Crystal & Space group & Functional & Layer strain when freed [%] & Layer spacing in the crystal [Å] & Shortest contact between layers [Å] \\
\hline
Sr₂MgIr & R3m & r²SCAN+rVV10 & 0.3 & 7.85 & 4.65 \\